| Compound | Symmetry | Case | Functional | Remark | Result | measured |
|---|---|---|---|---|---|---|
| TlAg3HfTe4 | P-43m | - | r2SCAN+rVV10 | - | theoretical Eg (direct) 2.32 eV; theoretical energy gap including spin-orbit interaction 1.62 eV | - |
| ScMoB2 | Amm2 | - | r2SCAN meta-GGA | metallic, and in good metals electrons carry most of the heat | electronic thermal conductivity from the Wiedemann–Franz law at 300 K 46 W/mK; Pugh's ratio B/G 1.21; vl 8.54 km s⁻¹; transverse wave speed cT 5.35 km s⁻¹; mean sound velocity vm 5.89 km s⁻¹; T_Debye 779 K; minimum phonon thermal conductivity 2.1 W/mK | - |
| ScPt4In | Amm2 | - | r2SCAN meta-GGA | - | magnetic moment 0.00 μB per atom | - |
| YMnTe4 | P4/nmm | - | r2SCAN+rVV10 | - | lowest plasma energy Ep over electric-field directions 0.03 eV; intermediate-to-maximum principal plasma frequency ratio 1; solar absorptance of a flat surface 50 %; T_vis (daylight, 10 nm thick film) 70 %; LSPR quality factor −ε′/ε″ (λ = 633 nm) 0.00; spectral reflectance at 633 nm 43 % | - |
| rutile GeO2 | - | F on the O site adjacent to N on the O site | r2SCAN meta-GGA | F_O–N_O(+6) may not be converged; the host may rearrange around F_O–N_O(+6) | metastable (+6/+5) charge transition level above the VBM -1.01 eV | - |
| BaInSiH | P3m1 | - | DFT (PBEsol) | - | ΔHf -0.40 eV atom⁻¹ | - |
| BaGe2O5 | Cmce | Ba vacancy | r2SCAN with HSE06 band edges | - | 300 K emission peak width (FWHM) for capture of a CBM electron by the -1 charge state 0.71 eV | - |
| Li2TiCl6 | R-3 | - | r2SCAN+rVV10 shifted to the HSE06 gap | - | threshold energy for direct absorption of 1 per micrometer 3.44 eV; theoretical absorption onset energy minus bandgap 0.03 eV; threshold energy for direct absorption of 10 per micrometer 3.63 eV; direct absorption coefficient at 589 nm 0.00 per μm; ideal solar cell efficiency for a 0.5 μm thick absorber with direct absorption only 1.5 % | - |
| Zr2Sn | Pnma | (001) surface, ending in Zr over Sn | r2SCAN meta-GGA | - | E_surf 1.84 J m-2 | - |
| YSc2Zr2 | P4/mbm | - | r2SCAN meta-GGA | - | ΔHf 0.10 eV atom⁻¹ | - |
| DyAlO3 | Pnma | - | r2SCAN+rVV10 | - | εs 16.1 | static permittivity 18 (perovskite, ceramic, at microwave frequency) |
| Cs2Al2Sb2O7 | P-3m1 | at 600 K | r2SCAN meta-GGA | - | median heat-carrier speed in the most thermally conductive direction 1.9 km s⁻¹; median phonon scattering time for heat-carrying modes in the direction of best heat conduction 4.7 ps | - |